Calculated properties

| Compound | Space group | Theory | Result |
|---|---|---|---|
| Li4Ge5O12 | P-1 | r²SCAN | hole band mass in a direction inclined at 15° to [001] 6.8 mₑ; effective mass of holes at 7° to the b-axis 11 mₑ; hole effective mass mh* at 12° from the (100) normal 26 mₑ |
| KVP2O7 | P21/c | r²SCAN+U | effective mass of holes in the b direction 28 mₑ; mh at 7° to the (001) plane normal 31 mₑ |
| Na2AgCeCl8 | P-1 | r²SCAN+rVV10 | hole effective mass along [001] 6.7 mₑ; effective mass of holes at an angle of 3° to [1−10] 18 mₑ |
| Na4Fe2O5 | P21/c | r²SCAN+U | effective mass of holes in the b direction 2.4 mₑ; hole band mass in a direction inclined at 14° to [001] 6.6 mₑ; hole effective mass mh* at 14° from the (100) normal 22 mₑ |
| RbY(SO4)2 | P-3 | r²SCAN | effective hole mass parallel to the ab plane 8.1 mₑ; hole effective mass along [001] 20 mₑ |
| K3PaGe2Te6 | C2/m | r²SCAN+rVV10 | hole effective mass along [100] 0.76 mₑ; effective mass of holes in the b direction 0.76 mₑ |
| Ti2V2O7 | P1 | r²SCAN+U | mh at 15° to the (001) plane normal 2.1 mₑ; effective mass of holes at 17° to the b-axis 5.2 mₑ; hole effective mass mh* at 13° from the (100) normal 16 mₑ |
| Ag2HfF6 | P21/c | r²SCAN | effective mass of holes in the b direction 5.8 mₑ; hole effective mass at 11° from the a axis 34 mₑ |
| BaPb2MnCl8 | P2/m | r²SCAN+U+rVV10 | effective mass of holes at an angle of 11° to [101] 0.98 mₑ; effective mass of holes at an angle of 10° to [10−1] 3.3 mₑ; effective mass of holes in the b direction 4.1 mₑ |
| Li2CeBiS4 | P2/m | r²SCAN | effective mass of holes in the b direction 16 mₑ |
| NaAlGeSe3 | P21/m | r²SCAN+rVV10 | effective mass of holes in the b direction 0.34 mₑ; effective mass of holes at an angle of 20° to [10−1] 2.6 mₑ; effective mass of holes at an angle of 5° to [101] 4.8 mₑ |
| RbLiZrTe3 | P21/m | r²SCAN+rVV10 | effective mass of holes in the b direction 0.33 mₑ; effective mass of holes at an angle of 2° to [101] 0.42 mₑ; effective mass of holes at an angle of 4° to [10−1] 7.4 mₑ |
| Sr(ClO4)2·4H2O | P-1 | r²SCAN+rVV10 | effective mass of holes at 5° to the b-axis 12 mₑ; hole effective mass mh* at 16° from the (100) normal 34 mₑ; mh at 14° to the (001) plane normal 45 mₑ |
| AgBiP2S6 | P-1 | r²SCAN+rVV10 | effective mass of holes at an angle of 11° to [1−10] 0.93 mₑ; effective mass of holes at an angle of 5° to [110] 2.8 mₑ; hole effective mass along [001] 17 mₑ |
| TmY2N3 | P-3m1 | r²SCAN | effective hole mass parallel to the ab plane 0.50 mₑ; hole effective mass along [001] 0.51 mₑ |
| Fr4HfTe4 | I-42m | r²SCAN+rVV10 | effective hole mass parallel to the ab plane 3.1 mₑ; hole effective mass along [001] 1.8 mₑ |
| Tl2NbO3F | I4mm | r²SCAN+rVV10 | effective hole mass parallel to the ab plane 0.80 mₑ; hole effective mass along [001] 2.1 mₑ |
| Rb2NaCoF6 | Immm | r²SCAN+U | hole effective mass along [100] 8.9 mₑ |
| PuNbO6 | R-3 | r²SCAN | effective hole mass parallel to the ab plane 1.9 mₑ; hole effective mass along [001] 2.3 mₑ |
| Li5MnH8 | Cmmm | r²SCAN | effective mass of holes in the b direction 15 mₑ; hole effective mass along [100] 29 mₑ; hole effective mass along [001] 42 mₑ |
| Na2TiV2O6 | C2/m | r²SCAN+U | hole effective mass along [100] 2.1 mₑ; effective mass of holes in the b direction 10 mₑ; hole effective mass perpendicular to the ab plane 30 mₑ |
| C12H8MoN2O4Zn | P21/m | r²SCAN+rVV10 | effective mass of holes in the b direction 1.1 mₑ; hole band mass in a direction inclined at 7° to [001] 2.6 mₑ; hole effective mass mh* at 7° from the (100) normal 8.2 mₑ |
| Na2MnO2 | C2/c | r²SCAN+U | hole effective mass mh* at 4° from the (100) normal 11 mₑ; hole band mass in a direction inclined at 4° to [001] 37 mₑ |
| Ba2BiNbO6 | C2/m | r²SCAN | hole band mass in a direction inclined at 6° to [001] 0.38 mₑ; hole effective mass mh* at 6° from the (100) normal 0.43 mₑ; effective mass of holes in the b direction 0.49 mₑ |
| Al2HfO5 | Cmcm | r²SCAN | hole effective mass along [001] 0.75 mₑ; effective mass of holes in the b direction 1.6 mₑ; hole effective mass along [100] 3.7 mₑ |
| Y2GeI2 | R-3m | r²SCAN+rVV10 | effective hole mass parallel to the ab plane 0.64 mₑ; hole effective mass along [001] 9.1 mₑ |
| Li4InSbO6 | C2 | r²SCAN | mh at 7° to the (001) plane normal 2.0 mₑ; effective mass of holes in the b direction 2.3 mₑ; hole effective mass at 7° from the a axis 3.7 mₑ |
| RbKH2 | R-3m | r²SCAN | effective hole mass parallel to the ab plane 1.5 mₑ; hole effective mass along [001] 1.2 mₑ |
| NdZnAsO | P4/nmm | r²SCAN | effective hole mass parallel to the ab plane 0.31 mₑ; hole effective mass along [001] 2.1 mₑ |
| CuFe2InSe4 | I-42m | r²SCAN | effective hole mass parallel to the ab plane 0.94 mₑ; hole effective mass along [001] 12 mₑ |
| AgHgRhF6 | P-31c | r²SCAN | effective hole mass parallel to the ab plane 4.0 mₑ; hole effective mass along [001] 3.7 mₑ |
| Zn3TeO6 | P21/c | r²SCAN | mh at 8° to the (001) plane normal 3.9 mₑ; effective mass of holes in the b direction 4.2 mₑ; hole effective mass at 8° from the a axis 4.3 mₑ |